Simulation summary

Formula	Symmetry	Functional	Remark	Result
Mo2Pb3Sb	Fmm2	HISS	-	cell volume 515.5 Å³; number of atoms in the cell 24; volume per atom 21.48 Å³
TiCrP	P-62m	DFT-PBEsol	-	cell volume V (9 atoms) 111.6 Å³; volume per atom 12.40 Å³
FeRhO4	I4_1md	DFT-r2SCAN	doubtful	volume of the unit cell 229.6 Å³; number of formula units Z 4
ordered Sn2.5Ge0.5C2	P3m1	DFT-PBEsol	-	unit cell volume (10 atoms) 183.4 Å³; volume per atom 18.34 Å³
Nd3S2I5	Pnma	r2SCAN+rVV10	-	cell volume V 1298 Å³; number of formula units Z 4
Zr2PdCu2	I4/mmm	DFT-r2SCAN	-	conventional cell volume (10 atoms) 164.7 Å³; volume per atom 16.47 Å³
HgHfSe2	R-3m	DFT-r2SCAN	-	unit cell volume (hexagonal axes) 340.0 Å³; number of formula units Z 3; volume per atom 28.33 Å³
IrSbTe	P2_1/c	revTPSS	-	conventional cell volume (Z = 4) 273.8 Å³
TaCuAl2	I4/mmm	DFT-PBEsol	-	cell volume V 121.1 Å³; number of atoms in the cell 8
WMoC	P-3m1	DFT-PBEsol	-	volume of the unit cell 73.90 Å³; number of formula units Z 2
ordered Cd0.75Hg0.25Se	Amm2	HSE12	-	volume of the conventional unit cell 463.1 Å³; number of atoms in the cell 16
Y3CdN	Pm-3m	r2SCAN+rVV10	-	unit-cell volume 111.1 Å³; number of formula units Z 1